Simulation summary

compound; space group; theory; volume of the conventional unit cell (8 atoms) [Å³]
AuAlS2; Pccm; HSE06+D3; 182.0